DFT results

Calculations on BOCl (Pca2$_{1}$) with r2SCAN+D4 yield a cell volume V (12 atoms) of 151.4 Å³. With CHGNet 0.3.0 (machine-learned potential), we obtain for tetragonal Hf2MoTiO8 (P-42m) a cell volume V (12 atoms) of 130.2 Å³. Calculations on ScHf$_{6}$TaGe$_{16}$ (scandium hafnium tantalum germanide) (P1) with DFT-r2SCAN yield a cell volume V of 423.8 Å³, a number of atoms in the cell of 24 and a volume per atom of 17.66 Å³. Calculations on Pt$_{8}$Li intermetallic (I4/mmm) with HISS yield a cell volume V (Z = 2) of 261.6 Å³. With r2SCAN+U, we obtain for CuCoP2O7 (P1) a cell volume V of 120.6 Å³ and a number of formula units Z of 1. Calculations on alpha-thorium chloride with r2SCAN+D4 yield a cell volume V of 535.0 Å³ and a number of formula units Z of 4. Calculations on LiBaBr$_{3}$ (lithium barium bromide) (P6$_{3}$/m) with HSEsol yield a cell volume V of 268.1 Å³ and a number of formula units Z of 2. Calculations on KAlHf$_{2}$O$_{6}$ (potassium aluminum hafnium oxide) (Fm$\bar{3}$m) with DFT-PBE yield a cell volume V (40 atoms) of 562.0 Å³ and a volume per atom of 14.05 Å³. Calculations on Mg2Ta2Ti (I4/mmm) with WC yield a cell volume V of 184.7 Å³ and a number of atoms in the cell of 10. Calculations on YWO$_{4}$ (yttrium tungsten oxide) (C2/c) with DFT-PBEsol yield a cell volume V of 286.1 Å³, a number of formula units Z of 4 and a volume per atom of 11.92 Å³. With r2SCAN+rVV10, we obtain for Ge$_{2}$TeS$_{2}$ (Cc) a cell volume V (Z = 4) of 651.0 Å³ and a volume per atom of 32.55 Å³. Calculations on KSbO$_{2}$ (C2/c) with r2SCAN+rVV10 yield a cell volume V (16 atoms) of 289.4 Å³. With DFT-r2SCAN, we obtain for MnPdCoNi$_{5}$ intermetallic (Amm2) a cell volume V (Z = 2) of 185.1 Å³. Calculations on scheelite-type BaMoO4 (I41/a) with PBE+D3 yield a cell volume V (24 atoms) of 403.0 Å³. With HSEsol, we obtain for BaMg8Cd23Se32 (P-42m) a cell volume V (Z = 1) of 1785 Å³. With DFT-r2SCAN, we obtain for AuSbO$_{3}$ (C2/m) a cell volume V of 309.6 Å³ and a number of formula units Z of 4.